First-principles data

r2SCAN+rVV10 with HSE06 band edges run on AgZn2InTe4 (I-42m, tetragonal), Mg at the In position (Mg_In), under the most favorable growth conditions for the defect finished: formation energy at the VBM for charge state +1 = 1.55 eV, formation energy at the VBM for charge state 0 = 0.83 eV, formation energy at the VBM for charge state -1 = 0.89 eV
r2SCAN+rVV10 run on BaSrMgP2 (Cmc21, orthorhombic) finished: incompressibility = 42 GPa
DFT-r2SCAN run on Zr2Co5AlB2 (P4/mbm, tetragonal) finished: mean Bader effective charge QB of Zr = 1.61 e, mean Bader effective charge QB of Co = -0.71 e, mean Bader effective charge QB of Al = 1.57 e, mean Bader effective charge QB of B = -0.62 e
PBEsol on HSE06 bands with spin–orbit coupling run on Mg2STe (P3m1, trigonal) finished: electron mobility averaged over all directions at 300 K = 210.3 cm²/(V s), electron mobility (⊥ c, 300 K) = 205.7 cm²/(V s), c-axis electron mobility μn (300 K) = 219.6 cm²/(V s), mean μe in the strained plane at 300 K = 205.7 cm²/(V s), electron mobility μe normal to the strain plane at 300 K = 219.6 cm²/(V s), one-third of the trace of the hole mobility tensor at 300 K = 34.38 cm²/(V s)